* zinc-blende ZnSe: GGA-PBEsol unit cell volume (Z = 4) 179.2 Å³, volume per atom 22.40 Å³
* Cr5S8 in C2/m: r²SCAN unit cell volume 451.4 Å³, number of formula units Z 2